Simulation summary

We ran r2SCAN+rVV10 on indium telluride chloride (space group Pnnm) and found that its magnetic moment is 0.00 μB per formula unit.
When CsAu2TaS4 (space group P2) is calculated with DFT (r2SCAN), the magnetic moment is 0.00 μB per formula unit.